Simulation summary

We ran r²SCAN on Cu4Zn2Sn2Se3STe4 [Cm, no. 8] and found that its enthalpy of mixing ΔH_mix from the Fmm2 end members Cu2ZnSnSe2Te2 and Cu2ZnSnS2Te2 is 0.153 meV/atom.